DFT results

crystal	symmetry	theory	result
La3Rh2Pt	C2/c	r2SCAN meta-GGA	cell volume V (Z = 4) 580.3 Å³
CuGaAl	R-3m	r2SCAN meta-GGA	volume of the unit cell (hexagonal axes, Z = 6) 282.2 Å³
Al₃NP₂	P-4m2	r2SCANh	unit cell volume (Z = 2) 196.5 Å³
Rb₂Sc₂Sb₂S	I4/mmm	r2SCAN+rVV10	unit cell volume 442.5 Å³; number of atoms in the cell 14; volume per atom 31.61 Å³
Ir2Ni	Immm	r2SCAN+SOC	volume of the unit cell 78.31 Å³; number of formula units Z 2
CrB-type scandium monosilicide	-	OFR2	unit cell volume 142.9 Å³; number of atoms in the cell 8; volume per atom 17.87 Å³
InGaSb₂	I-42d	HSE06 hybrid DFT	unit cell volume 509.6 Å³; number of formula units Z 4
LaB4	P4/mbm	r2SCAN meta-GGA	cell volume 224.6 Å³; number of atoms in the cell 20; volume per atom 11.23 Å³
LaIrSbO₆	P-31m	MACE-MPA-0 (machine-learned potential)	conventional cell volume (18 atoms) 258.6 Å³
Gd₂NF₃	Pmc2₁	r2SCAN meta-GGA	unit cell volume 163.1 Å³; number of formula units Z 2
majindeite (Mg₂Mo₃O₈)	-	r2SCAN meta-GGA	cell volume (Z = 2) 284.4 Å³
CaLuGaO₄	Pnma	HSE06 hybrid DFT	conventional cell volume (28 atoms) 383.6 Å³; volume per atom 13.70 Å³
Cs₆Ag₃AuI₂	I4mm	AM05	cell volume V 1062 Å³; number of formula units Z 2; volume per atom 44.23 Å³
BiNbO4	C2/c	MACE-MPA-0 (machine-learned potential)	unit cell volume 325.9 Å³; number of formula units Z 4
Ag₂CdSiSeTe₃	Cm	r2SCAN+rVV10+SOC	conventional cell volume 470.9 Å³; number of formula units Z 2
Li₇MgMoO₆F₃	P312	r2SCAN meta-GGA	unit cell volume 155.9 Å³; number of atoms in the cell 18; volume per atom 8.660 Å³
Mg₂Cd₃Te₅	R3m	PET-OMAD-S (machine-learned potential)	volume of the unit cell (hexagonal axes) 1016 Å³; number of atoms in the cell 30
Ti₃Pt₄Al	Pmma	r2SCAN meta-GGA	volume of the conventional unit cell (Z = 2) 243.4 Å³; volume per atom 15.21 Å³
BaTiO3	R-3	rigid-ion Morse (force field)	unit cell volume (hexagonal axes, Z = 6) 447.2 Å³
ZrMn₄Ga₄Al₄	I4/mmm	r2SCAN meta-GGA	volume of the conventional unit cell (26 atoms) 389.5 Å³
Li3In3SiTe4Se4	P-4	r2SCAN+rVV10	volume of the unit cell (Z = 1) 441.9 Å³
HfZrIr2Sb2	P-42m	HSE06 hybrid DFT	unit cell volume 255.3 Å³; number of atoms in the cell 12
Hf4Pt3NiGe4	R3m	r2SCAN meta-GGA	unit cell volume (hexagonal axes, Z = 3) 669.5 Å³
Zr₂TaRu₆Sn₃	Cmmm	HSE06 hybrid DFT	cell volume 394.3 Å³; number of formula units Z 2
YGaAl₂	P4/mmm	DFT-LDA	unit-cell volume (4 atoms) 72.65 Å³
Fe₅CoGa₂	Pbam	r2SCAN meta-GGA	unit cell volume (16 atoms) 193.1 Å³; volume per atom 12.07 Å³
YTiOF₅	I4mm	r2SCAN meta-GGA	cell volume 275.4 Å³; number of atoms in the cell 16
TaNbS4	I41md	PET-OMAD-S (machine-learned potential)	unit cell volume 469.3 Å³; number of formula units Z 4
Sc₅SbTe₄	I4/m	r2SCAN meta-GGA	volume of the unit cell (20 atoms) 510.4 Å³
Mg₂CuGaTe₄	I-42m	PET-OMAD-S (machine-learned potential)	cell volume 480.3 Å³; number of atoms in the cell 16; volume per atom 30.02 Å³
Ga4AsP3	P-43m	GFN1-xTB (tight binding)	volume of the conventional unit cell 182.5 Å³; number of formula units Z 1
Li₂(IO₃)₂(O₂)	P1	r2SCAN meta-GGA	unit cell volume 185.9 Å³; number of atoms in the cell 12; volume per atom 15.49 Å³